Computed values

Crystal	Space group	Method	Volume [Å³ per atom]
InCdTiCl6	P312, no. 149	r²SCAN	28.8